Compound & Space group & Functional & Remark & Result \\
\hline
Sn4As3 & R-3m & PET-MAD-S 1.6 (machine-learned potential) & - & cell volume (hexagonal axes, 21 atoms) 537.3 Å³ \\
Ge$_{2}$Sn$_{5}$C & Pmm2 & LDA & - & cell volume (Z = 1) 200.1 Å³ \\
BaCoTe3 & Pbcm & r2SCAN & - & cell volume (20 atoms) 712.8 Å³ \\
LiRhPdZn & F-43m & PBEsol & - & cell volume 206.2 Å³; number of formula units Z 4 \\
β-cristobalite SiO2 & I-42d & revPBE0 & - & cell volume (12 atoms) 188.8 Å³; volume per atom 15.73 Å³ \\
Hf$_{2}$N & I4$_{1}$/amd & r2SCAN+SOC & - & cell volume 186.0 Å³; number of atoms in the cell 12 \\
Mn2CoNi & Pmmm & PBEsol & not the ground state & cell volume (Z = 1) 41.09 Å³ \\
Ta$_{3}$Zr$_{5}$ & P4/mmm & HSE06 & doubtful: it relaxed to a cell whose proportions differ from the given one's by over 8% & cell volume 171.3 Å³; number of atoms in the cell 8 \\
TaMo$_{10}$ & C2/m & r2SCAN & - & cell volume 348.0 Å³; number of atoms in the cell 22 \\
WPd3 & P4/mmm & BEEF-vdW & - & cell volume (Z = 1) 62.67 Å³ \\
BaSbAs & P2$_{1}$/m & PBEsol & - & cell volume 187.8 Å³; number of atoms in the cell 6; volume per atom 31.29 Å³ \\
BaPb$_{2}$ & P$\bar{3}$m1 & r2SCAN & - & cell volume 114.0 Å³; number of atoms in the cell 3 \\
Fr2ThI6 & P-3m1 & PBEsol & - & cell volume 419.8 Å³; number of formula units Z 1; volume per atom 46.64 Å³ \\
Sn$_{3}$GeO$_{6}$ & R3 & r2SCAN+rVV10 & - & cell volume (hexagonal axes) 481.3 Å³; number of formula units Z 3 \\
Y$_{3}$ScIn$_{4}$O$_{12}$ & Pm & HSE06 & - & cell volume (Z = 1) 253.1 Å³; volume per atom 12.66 Å³ \\
DyScSb & P4/nmm & r2SCAN & - & cell volume (Z = 2) 153.1 Å³ \\
rhombohedral Sb$_{2}$Se$_{3}$ & - & PET-MAD-S 1.6+D3(BJ) (machine-learned potential) & - & cell volume (hexagonal axes, 15 atoms) 405.9 Å³; volume per atom 27.06 Å³ \\
AlGaBi$_{2}$O$_{8}$ & Immm & HSE06 & - & cell volume 272.4 Å³; number of formula units Z 2 \\
Ba2HfFeO6 & Fm-3m & r2SCAN & - & cell volume 533.0 Å³; number of formula units Z 4; volume per atom 13.32 Å³ \\
TiNb & Fd$\bar{3}$m & r2SCAN+rVV10 & - & cell volume (Z = 8) 278.3 Å³ \\
Lu$_{2}$Ni$_{2}$In & Cmmm & r2SCAN & - & cell volume 191.3 Å³; number of formula units Z 2 \\
AuCu3-type ThSn$_{3}$ & - & SevenNet-0 (machine-learned potential) & - & cell volume (4 atoms) 107.8 Å³ \\
CsAu3Ga2 & Pnma & r2SCAN & - & cell volume 551.0 Å³; number of formula units Z 4; volume per atom 22.96 Å³ \\
CaGa$_{2}$H$_{2}$ & P$\bar{3}$m1 & r2SCAN & - & cell volume 71.25 Å³; number of atoms in the cell 5 \\
ZnInPS & R3m & HSE06 & - & cell volume (hexagonal axes) 277.4 Å³; number of formula units Z 3; volume per atom 23.12 Å³ \\
CoPd$_{5}$ & Cmmm & r2SCAN & - & cell volume (Z = 2) 173.8 Å³ \\
Zn$_{2}$O & P6$_{3}$mc & r2SCAN & - & cell volume (6 atoms) 87.90 Å³ \\
Cd$_{3}$Y$_{2}$Pb$_{3}$ & P$\bar{6}$m2 & PW91 & - & cell volume 233.3 Å³; number of formula units Z 1; volume per atom 29.17 Å³ \\
Al$_{2}$NP & P3m1 & r2SCAN & - & cell volume 59.78 Å³; number of formula units Z 1 \\
B20 MnSi & P213 & PBEsol & - & cell volume 89.36 Å³; number of formula units Z 4; volume per atom 11.17 Å³ \\
Ni$_{5}$Hg$_{4}$Ga & P4/m & r2SCAN & - & cell volume 145.1 Å³; number of atoms in the cell 10; volume per atom 14.51 Å³ \\
Sr$_{3}$Au$_{3}$In$_{8}$ & C2/m & r2SCAN & - & cell volume 714.6 Å³; number of formula units Z 2 \\